When Li₂CeNdO₂Te₂ [P4mm, no. 99] is calculated with r2SCAN (remark: 4f levels left out), the theoretical energy gap is 0.87 eV.

When Mo₂CCl₂ [P3̄m1, no. 164] is calculated with HSE06+D3, the theoretical energy gap is 1.31 eV.

When CrPt2Al [P4/mmm] (on the lattice of CrPt2Ga) is calculated with PBEsol, the theoretical energy gap is 0.00 eV.

When RbPdIO₆ [P312, no. 149] is calculated with HSE06, the theoretical energy gap is 3.34 eV.

We ran HSE06 on Cu13CrGe3S16 [P-43n] and found that its theoretical energy gap is 0.00 eV.

When LiSr2AgP2 [P-6m2] is calculated with DSH, the theoretical energy gap is 1.29 eV.

When Hf₂SiGeO₈ [Cmmm, no. 65] is calculated with r2SCAN+rVV10, the theoretical energy gap is 2.22 eV.

When Ru₂CrGe [P4/mmm, no. 123] is calculated with HSE06, the theoretical energy gap is 0.00 eV.

We ran HSE06 on SiP₄H₈ [P2₁/c, no. 14] and found that its theoretical energy gap is 4.29 eV.

When a disordered solid solution of BaMo₀.₂₅Zr₀.₇₅O₃ [Pm3̄m, no. 221] is calculated with HSE06, the theoretical energy gap is 1.25 eV.

We ran r2SCAN on La2Ni7Al12 [P-6] and found that its theoretical energy gap is 0.00 eV.

We ran HSE06 on ErCuOS [R3̄m, no. 166] (remark: 4f levels left out) and found that its theoretical energy gap is 2.72 eV.

We ran HSE06 on ordered GaSb₀.₇₅As₀.₂₅ [P4̄3m, no. 215] and found that its theoretical energy gap is 0.47 eV. As measured, GaSb0.75As0.25 (alloy, F-43m) has a band gap of 0.68 eV (polycrystal, 300 K, optical).

When the (10-10) surface of Ca3PdAl3Ge2 [P-62m] (6.0 Å film) is calculated with HSE06, the theoretical energy gap is 0.00 eV.

We ran HSE06 on Lu₂Nb₂O₇ [Fd3̄m, no. 227] and found that its theoretical energy gap is 0.00 eV.

We ran r2SCAN+D3(BJ) on BeO [P4₂/mnm, no. 136] ((110) in-plane biaxial strain of +4.5%) and found that its theoretical energy gap is 7.30 eV. When unstrained BeO (P63mc) is measured, the band gap is 10.6 eV.

We ran PBEsol+SOC on BaLa₂Se₃ [P3̄m1, no. 164] and found that its theoretical energy gap is 0.00 eV.

When KY(NH₂)₄ [C2/c, no. 15] is calculated with HSE06, the theoretical energy gap is 4.25 eV.

When TlCu₂PdCl₈ [P1̄, no. 2] is calculated with HSE06, the theoretical energy gap is 0.88 eV.

When Mg₃Cu₂Pb₂P₄ [P3̄m1, no. 164] is calculated with PBEsol, the theoretical energy gap is 0.00 eV.

When Rb₃Tb₂YO₆ [C2/m, no. 12] is calculated with HSE06 (remark: 4f levels left out), the theoretical energy gap is 5.08 eV.

When TaMoC [C2/m, no. 12] is calculated with r2SCAN, the theoretical energy gap is 0.00 eV.

We ran r2SCAN on La₂LuSe₃ [P3̄m1, no. 164] and found that its theoretical energy gap is 0.00 eV.

We ran HSEsol on wurtzite LiF and found that its theoretical energy gap is 9.97 eV. Experiment gives LiF (Fm-3m) a band gap of 13.6 eV (direct, at zone centre).